| formula | symmetry | case | method | remark | result |
|---|---|---|---|---|---|
| Fd-3m C(100) on P-4m2 Si3Ge(110) [diamond structure (100)] | - | - | r2SCAN+rVV10 | - | d<sub>min</sub> (film–substrate) 1.85 Å |
| orthorhombic Y<sub>2</sub>InO<sub>4</sub>Br | No. 63 | - | HSE06 | - | calculated band-gap energy 4.72 eV |
| trigonal AlSiP | No. 156 | uniaxial strain ∥ [0001]: -4.5% | r2SCAN | - | average transverse strain 0.927 % |
| trigonal Y<sub>3</sub>LuO<sub>6</sub> | No. 156 | - | HSE06+BSE | - | refractive index at 589 nm including excitonic effects 2.136 |
| cubic Ca<sub>3</sub>In<sub>2</sub>Si<sub>3</sub>O<sub>12</sub> | No. 230 | cobalt at the indium position (Co<sub>In</sub>) | r2SCAN with HSE06 band edges | further charges may be stable | emission bandwidth at 300 K for hole capture by a center of charge -1 0.64 eV |
| magnesium silicon arsenide (001) [I-42d]/cadmium germanium arsenide (100) [I-42d], lattice match 3 | - | - | r2SCAN+rVV10 | - | work of separation 2.12 J m⁻²; closest approach of atoms across the junction 2.29 Å; dipole at the interface 0.60 eV |
| LN-type ZnSnO<sub>3</sub> | - | (11-20)-plane biaxial strain: +2% | PBEsol | - | volume per atom 11.5 Å^3/atom |
| rhombohedral La<sub>2</sub>Ni<sub>3</sub>Ru(10-11) slab | No. 166 | outermost layer Ni, subsurface La | r2SCAN | - | work function 3.07 eV |
| tetragonal ordered ZnSe<sub>0.5</sub>S<sub>0.5</sub> | No. 115 | at T = 600 K | r2SCAN | - | phonon thermal conductivity 8.3 W/(m·K); κ<sub>lat</sub> without phonon-isotope scattering 8.4 W/(m·K); lattice thermal conductivity of a polycrystal with 100 nm grains 4.2 W/(m·K); thermal diffusivity due to phonons 4.3 mm²/s; heat capacity at constant volume (C<sub>v</sub>) 1.92 MJ/(m³ K); heat-capacity-weighted relative anharmonic linewidth (% of phonon frequency) 3.4 |
| monoclinic ordered Hf<sub>0.5</sub>Ti<sub>0.5</sub>Si | No. 5 | - | PBEsol | - | bulk modulus B<sub>0</sub> 157 GPa |
| rhombohedral CeIn<sub>2</sub>GaI<sub>6</sub> | No. 146 | - | HSE06 | - | highest Ce on-site moment magnitude within atom-centered spheres 1.01 μB |
| RbLaSe<sub>2</sub>(0001) [R-3m]/barium germanate (001) [P2<sub>1</sub>2<sub>1</sub>2<sub>1</sub>] | - | - | r2SCAN+rVV10 | - | work of separation 0.282 J m⁻²; d<sub>min</sub> (film–substrate) 2.75 Å; interfacial dipole energy -0.666 eV |